First-principles data

According to PET-OMat-S (machine-learned potential), VN (space group #194) has a unit cell volume of 34.92 Å³ and a number of atoms in the cell of 4.